DFT (r2SCAN) run on La₂CoSi₃ (space group P6/mmm, No. 191) finished: net magnetization = 0.00 Bohr magnetons per atom
DFT (r2SCAN) run on Sc6NiTe2 (space group P-62m) (remark: the magnetic order is undecided) finished: net magnetization = 0.08 Bohr magnetons per atom
DFT (r2SCAN) run on Sc12Co6Pd (space group Im-3) finished: net magnetization = 0.02 Bohr magnetons per atom
r2SCAN+rVV10 run on Zn(C₂H₇ON₄)(PO₄) (space group P2₁/c, No. 14) finished: net magnetization = 0.00 Bohr magnetons per atom
DFT (r2SCAN) run on Ti₂Re₃Al (space group P6₃/mmc, No. 194) finished: net magnetization = 0.00 Bohr magnetons per atom
DFT (r2SCAN) run on NpPd₃ (space group Pm3̄m, No. 221) finished: net magnetization = 0.00 Bohr magnetons per atom
DFT (r2SCAN) run on Hf₂Co₂Ga (space group P4/mbm, No. 127) finished: net magnetization = 0.00 Bohr magnetons per atom
DFT (r2SCAN) run on scottyite (BaCu₂Si₂O₇) finished: net magnetization = 0.00 Bohr magnetons per atom
r2SCAN+U run on MnTi(BO₃)₂ (space group R3̄, No. 148) finished: net magnetization = 0.00 Bohr magnetons per atom
HSE06+D3 run on CdAlSbTe (space group R3m) finished: net magnetization = 0.00 Bohr magnetons per atom
r2SCAN+U+rVV10 run on FeVO4 (space group P-1) finished: net magnetization = 0.00 Bohr magnetons per atom
DFT (r2SCAN) run on MnPt7Ge2 (space group I4/mmm) finished: net magnetization = 0.00 Bohr magnetons per atom
DFT (r2SCAN) run on TiAuZn (space group P-62m) finished: net magnetization = 0.07 Bohr magnetons per atom
DFT (r2SCAN) run on pseudowollastonite-type BaGeO₃ finished: net magnetization = 0.00 Bohr magnetons per atom
TASK run on Eu₂PdPtGe₆ (space group Amm2, No. 38) finished: net magnetization = 1.36 Bohr magnetons per atom
HSEsol run on In₃₂Sb₂Te₁₅S₃₁ (space group Pmm2, No. 25) finished: net magnetization = 0.00 Bohr magnetons per atom